Calculated properties

CaMg7Si8O24 [P1]; r²SCAN with spin–orbit coupling; valence spin splitting: 0.00 meV; conduction spin splitting: 0.00 meV
C$_{20}$H$_{28}$N$_6$O$_6$S$_2$ [P-1]; r²SCAN with spin–orbit coupling; valence spin splitting: 0.00 meV; valence spin splitting coefficient α: 0.00 eV Å; conduction spin splitting: 0.00 meV; conduction spin splitting coefficient α: 0.00 eV Å
C10H15N3O2 [P2/c]; r²SCAN with spin–orbit coupling; valence spin splitting: 0.00 meV; valence spin splitting coefficient α: 0.00 eV Å; conduction spin splitting: 0.00 meV; conduction spin splitting coefficient α: 0.00 eV Å
PbSe [Cmcm]; r²SCAN with spin–orbit coupling; valence spin splitting: 0.00 meV; valence spin splitting coefficient α: 0.00 eV Å; conduction spin splitting: 0.00 meV; conduction spin splitting coefficient α: 0.00 eV Å
Mg3CdPo4 [P-43m]; r²SCAN with spin–orbit coupling; valence spin splitting: 0.00 meV; conduction spin splitting: 0.00 meV
Rb$_5$KH$_6$ [C2/m]; r²SCAN with spin–orbit coupling; valence spin splitting: 0.00 meV; valence spin splitting coefficient α: 0.00 eV Å; conduction spin splitting: 0.00 meV; conduction spin splitting coefficient α: 0.00 eV Å
SrAg$_2$GeSe$_2$S$_2$ [C2]; r²SCAN with spin–orbit coupling; valence spin splitting: 0.00 meV; conduction spin splitting: 0.00 meV; conduction spin splitting coefficient α: 0.10 eV Å
CaCu2S2 [Pnma]; r²SCAN with spin–orbit coupling; valence spin splitting: 0.00 meV; valence spin splitting coefficient α: 0.00 eV Å; conduction spin splitting: 0.00 meV; conduction spin splitting coefficient α: 0.00 eV Å
Ti$_3$GeO$_8$ [C222]; r²SCAN with spin–orbit coupling; valence spin splitting: 0.00 meV; conduction spin splitting: 0.00 meV
SrBiAlS4 [P21/m]; r²SCAN with spin–orbit coupling; valence spin splitting: 0.00 meV; valence spin splitting coefficient α: 0.00 eV Å; conduction spin splitting: 0.00 meV; conduction spin splitting coefficient α: 0.00 eV Å
C$_2$H$_8$CdCl$_2$N$_4$S$_2$ [Pmn2$_1$]; r²SCAN with spin–orbit coupling; valence spin splitting: 0.00 meV; conduction spin splitting: 0.00 meV
Na$_4$GaBr$_5$ [C2/m]; r²SCAN with spin–orbit coupling; valence spin splitting: 0.00 meV; valence spin splitting coefficient α: 0.00 eV Å; conduction spin splitting: 0.00 meV; conduction spin splitting coefficient α: 0.00 eV Å